| compound | space group | system | theory | remark | result |
|---|---|---|---|---|---|
| tetragonal Co2B(110)/monoclinic LuTaO4(11-1) | - | - | r2SCAN+rVV10 | this method failed a lab check: work of separation | work of separation 1.50 J/m2 |
| BaAgSi3 | I4mm | - | r²SCAN | - | atomic volume 21.0 Å^3/atom |
| ZnIn2Se3S | P1 | - | HSE | - | ε∞ 6.24; refraction index 2.50; birefringence 0.032; reflectivity below the band gap 0.183; αel 27.6 Å³ per formula unit |
| Ga5AlN3As3 | P31m | - | GAM | doubtful: it includes the strain energy of another functional's geometry | ΔHf 0.12 eV per atom |
| TiMo3Te8 | Pmm2 | neutral tellurium vacancy (V_{Te}) (site 2 of 4), 24 atoms per supercell | rVV10 | - | DOS within ~0.4 eV of EF 0.622 states/eV per atom |
| BaBi2Mo4O16 | C2/c | calculated at 300 K | r²SCAN | - | wavenumber below which modes carry 50% of the heat in a polycrystal with 100 nm grains 41 cm^-1; wavenumber below which modes carry 90% of the heat in a polycrystal with 100 nm grains 295 cm^-1 |
| MoIr5 | P-62m | - | r²SCAN | metallic, and in good metals electrons carry most of the heat | bulk/shear modulus ratio 2.06; longitudinal sound velocity 5.44 km s⁻¹; transverse speed of sound 2.96 km s⁻¹; mean acoustic wave velocity 3.30 km s⁻¹; θD 404 K; glass limit of κ_lat 1.1 W/m-K |
| ZnAs2Cl2 | R-3m | - | rev-vdW-DF2 | - | total magnetic moment per atom 0.00 μB/atom |
| Ba2Pd6AgGe | C2/m | - | r²SCAN | - | calculated band gap 0.00 eV |
| Pd(001)–orthorhombic perovskite-structured YAlO3(100) interface | - | - | r2SCAN+rVV10 | - | metal–substrate distance 1.90 Å |
| Eu2Ge | Pnma | (101) surface, ending in Ge over Eu | r²SCAN | - | mean tensile surface stress (τ11 + τ22)/2 0.4 N/m |
| TcAuAl2 | P4/mmm | - | r²SCAN | - | technetium 4d occupation number per atom 6.6; centre of gravity of the occupied Tc 4d states with respect to the Fermi energy -2.16 eV; gold 5d occupation number per atom 9.5; centre of gravity of the occupied Au 5d states with respect to the Fermi energy -6.45 eV; aluminum 3p occupation number per atom 2.2; centre of gravity of the occupied Al 3p states with respect to the Fermi energy -4.66 eV |
| BiCu3O2(SeO3)2I | Pmmn | - | r2SCAN+rVV10 | - | single-layer electron affinity 4.51 eV; net magnetic moment of the monolayer 3 μB per formula unit; monolayer thickness excluding van der Waals radii 5.98 Å; strain ε of the layer when freed from the bulk 0.0 %; d_interlayer (bulk) 7.30 Å; minimum interlayer atom–atom distance 2.85 Å |
| Mo2CoPt8 | C2/m | - | r²SCAN | - | bulk resistivity times mean free path along the axis where the product is largest 15.9 ×10⁻¹⁶ Ω m²; transport spin polarization Pt -1 % |
| AgNi2TeO6 | P1 | - | r2SCAN+U | - | zz component of the Ag electric-field-gradient tensor in its principal axis system -14.3 ×10²¹ V/m²; quadrupole asymmetry parameter for silver 0.28; zz component of the Te electric-field-gradient tensor in its principal axis system -6.69 ×10²¹ V/m²; quadrupole asymmetry parameter for tellurium 0.17 |
| MnIn2VCl6 | P-1 | - | r2SCAN+U | - | total magnetic moment per atom 0.80 μB/atom |
| rock-salt LiF | - | - | r²SCAN | - | fluorine 2p occupation number per atom 5.8; mean energy of the filled fluorine 2p states measured from the valence band edge -1.16 eV |
| K2VCl4F2 | C2/m | - | HSE | - | max. abs. magnetic moment per V atom (within atomic spheres) 0.76 Bohr magnetons |
| BaZnIn3 | I-4m2 | - | HISS | - | lowest zone-center optical phonon frequency (negative if imaginary) 35.87 cm^-1 |
| Sc6Co5Al | Immm | - | r²SCAN | - | average atomic basin volume of scandium from Bader analysis 11.1 Å3; average atomic basin volume of cobalt from Bader analysis 21.4 Å3; average atomic basin volume of aluminum from Bader analysis 23.2 Å3 |
| C12H11CuIN3O | P-1 | - | r2SCAN+rVV10 | - | elastic tensor component C11 14.8 GPa; elastic tensor component C12 12.4 GPa; elastic tensor component C13 9.5 GPa; elastic tensor component C22 29.6 GPa; elastic tensor component C23 12.5 GPa; elastic tensor component C33 16.6 GPa |
| ordered In0.25Al0.75P | I-42m | - | GGA-PBEsol | - | ΔHf -0.48 eV per atom |
| C12H12N2OS | P21 | - | r2SCAN+rVV10 | - | zz component of the O electric-field-gradient tensor in its principal axis system 16.1 ×10²¹ V/m²; quadrupole asymmetry parameter for oxygen 0.59; magnitude of e²qQ/h at the O site 9.96 MHz; maximum oxygen nuclear quadrupole resonance (NQR) frequency 2.82 MHz; zz component of the S electric-field-gradient tensor in its principal axis system 21.1 ×10²¹ V/m²; quadrupole asymmetry parameter for sulfur 0.58 |
| Ba4YCuW2O12 | P4/mmm | - | r²SCAN | - | shear modulus μ 62 GPa; E-modulus 160 GPa |